Computed values

r2SCAN+D4 gives InGaSb2 (space group Cm) a formation energy of -0.18 eV/atom.
r2SCAN predicts that SrLaPt2 (space group Amm2) has a formation energy of -1.07 eV/atom.
PBEsol predicts that PbCd<sub>2</sub>S<sub>2</sub>Te (space group I-4m2, no. 119) has a formation energy of -0.39 eV/atom.
r2SCAN+rVV10 gives AuAg<sub>2</sub>Te<sub>5</sub> (space group C2/m, no. 12) a formation energy of -0.01 eV/atom.
r2SCAN gives Y<sub>4</sub>NS<sub>2</sub> (space group R-3m, no. 166) a formation energy of -1.84 eV/atom.
r2SCAN predicts that Zr3Pt2In3 (space group P-62m) has a formation energy of -0.80 eV/atom.
r2SCAN predicts that SrPdZnSn2 (space group P4/nmm) has a formation energy of -0.59 eV/atom.
PET-OMat-S+D3(BJ) (machine-learned potential) gives ZnAl<sub>2</sub>S<sub>4</sub> (zinc thioaluminate) (space group P-3m1, no. 164) a formation energy of -0.99 eV/atom.
r2SCAN predicts that V<sub>2</sub>OF<sub>4</sub> (space group C2/c, no. 15) has a formation energy of -3.10 eV/atom.
HSE06 gives Ga<sub>5</sub>PAs<sub>2</sub>Sb<sub>2</sub> (space group Imm2, no. 44) a formation energy of -0.34 eV/atom.
r2SCAN+U predicts that CoCs<sub>2</sub>TeO<sub>6</sub> (space group C2/m, no. 12) has a formation energy of -1.39 eV/atom.
r2SCAN predicts that PtZnPb2O6 (space group R3) has a formation energy of -1.05 eV/atom.
r2SCAN gives CuAu-ordered copper aluminum disulfide a formation energy of -0.96 eV/atom.
r2SCAN gives CdLu<sub>2</sub>S<sub>4</sub> (space group I-42d, no. 122) a formation energy of -1.84 eV/atom.
r2SCAN predicts that BiCdPt (space group F-43m, no. 216) has a formation energy of -0.31 eV/atom.
PET-OMat-S (machine-learned potential) gives Al<sub>2</sub>Pd<sub>5</sub>La (space group I4/mmm, no. 139) a formation energy of -0.88 eV/atom.
HSE06 predicts that Ga<sub>4</sub>InSb<sub>2</sub>P<sub>3</sub> (space group Cm, no. 8) has a formation energy of -0.33 eV/atom.
r2SCAN gives SnCdCuAgSe<sub>4</sub> (space group I-4, no. 82) a formation energy of -0.42 eV/atom.
r2SCAN gives Ti3AuZn2 (space group P4/mmm) a formation energy of -0.31 eV/atom.
HSE06 predicts that Sr3Al (space group P4/mmm) (remark: doubtful: it includes the strain energy of another functional's geometry) has a formation energy of -0.05 eV/atom.
r2SCAN gives CuIn3Sb2Te2 (space group P-4m2) a formation energy of -0.29 eV/atom.
HSE06+D3(BJ) predicts that Ta<sub>2</sub>WS<sub>2</sub>Se<sub>4</sub> (space group Cm, no. 8) has a formation energy of -0.98 eV/atom.
r2SCAN predicts that Zn<sub>2</sub>Au<sub>5</sub>Sr<sub>4</sub> (space group P2/m, no. 10) has a formation energy of -0.66 eV/atom.
r2SCAN gives Al<sub>2</sub>Ag<sub>2</sub>La (space group I4/mmm, no. 139) a formation energy of -0.37 eV/atom.